DFT results

Q: What does GGA-PBE give for hafnium niobium carbide (Hf3Nb2C5) (I4/mmm)?
A: The unit cell volume (20 atoms) is 239.8 Å³ and the volume per atom is 11.99 Å³.